DFT results

| Crystal | Symmetry | System | Method | Remark | Result |
|---|---|---|---|---|---|
| rhombohedral Cs3PaPu3Se8 | R-3m | - | r²SCAN+rVV10 | - | magnetic moment at the Pa site 0.92 μ_B; magnetic moment at the Pu site 4.85 μ_B |
| rhombohedral Pd3Sn2Se2 | R-3m | - | r²SCAN+rVV10 | - | magnetic moment per atom 0.0 μ_B/atom |
| SrCdSbBr | C2/m | - | GGA-PBEsol | - | effective mass of electrons 0.09 mₑ |
| orthorhombic Mg2AuAs | Amm2 | - | r²SCAN | metallic, and in good metals electrons carry most of the heat | Pugh's ductility index (B/G) 2.65; compressional wave velocity 4.02 km s⁻¹; transverse acoustic velocity 2.02 km s⁻¹; mean sound speed 2.26 km s⁻¹; Debye temperature TD 251 K; minimum lattice thermal conductivity κ_min 0.62 W m-1 K-1 |
| tetragonal ZrRh2Ga | I4/mmm | - | GGA-PBEsol | doubtful | orientationally averaged unscreened plasma frequency 4.760 eV; free-carrier plasma energy in the ab plane 1.881 eV; ab-plane ρ × λ 87.58 10⁻¹⁶ Ω m² |
| tetragonal Zn3P2 (001)/cubic CaS (100) | - | - | r²SCAN+rVV10 with HSE06 band edges | - | Ev(Zn3P2) - Ev(CaS) 2.90 eV; Ec(Zn3P2) - Ec(CaS) 0.678 eV |
| CsVP2O7 | P21/c | - | r²SCAN+U | - | electric field gradient Vzz at Cs -8.80 ×10²¹ V/m²; EFG asymmetry parameter η at the Cs site 0.89; magnitude of CQ(Cs) 0.730 MHz; highest ν_NQR(Cs) 0.143 MHz; electric field gradient Vzz at V -9.09 ×10²¹ V/m²; EFG asymmetry parameter η at the V site 0.09 |
| monoclinic Na4Pt3TiO8 | C2/m | vacancy on the platinum sublattice, Wyckoff position 4e at (0.25, 0.25, 0) | HSE06 | further charges may be stable | (-1/-2) CTL above the VBM 0.71 eV; (-1/-2) CTL below the CBM 1.45 eV |